monoclinic TaSi (tantalum silicide) (#15)
functional: r²SCAN
formation energy from the elements: -0.46 eV atom⁻¹

monoclinic Mg$_{5}$NbO$_{6}$ (magnesium niobium oxide) (#12)
functional: WC
remark: doubtful: it includes the strain energy of another functional's geometry
formation energy from the elements: -2.41 eV atom⁻¹

tetragonal ordered Ga$_{0.5}$Al$_{0.5}$Sb (#122)
functional: r²SCAN+rVV10
formation energy from the elements: -0.22 eV atom⁻¹

CsSn (I41/acd)
functional: r²SCAN
formation energy from the elements: -0.42 eV atom⁻¹

monoclinic AsP$_{2}$SSc$_{4}$ (#10)
functional: r²SCAN
formation energy from the elements: -1.82 eV atom⁻¹

tetragonal La$_{4}$BiTe$_{7}$ (lanthanum bismuth telluride) (#115)
functional: r²SCAN+rVV10
formation energy from the elements: -1.60 eV atom⁻¹

Mo4N3 (I4/mmm)
functional: GGA-PBEsol
formation energy from the elements: -0.35 eV atom⁻¹

LaBiGa2O6 (Imm2)
functional: SCAN
remark: doubtful: it includes the strain energy of another functional's geometry
formation energy from the elements: -2.33 eV atom⁻¹

monoclinic IrTaO$_{4}$ (iridium tantalum oxide) (#13)
functional: GGA-PBEsol
formation energy from the elements: -1.85 eV atom⁻¹

CaCoTe2O8 (Cmmm)
functional: r²SCAN+U
formation energy from the elements: -1.55 eV atom⁻¹

tetragonal MgIn$_{2}$Te$_{4}$ (magnesium indium telluride) (#111)
functional: r²SCAN+rVV10
formation energy from the elements: -0.60 eV atom⁻¹

trigonal intermetallic SrZrPt$_{2}$Zn$_{2}$ (#164)
functional: r²SCAN
formation energy from the elements: -0.80 eV atom⁻¹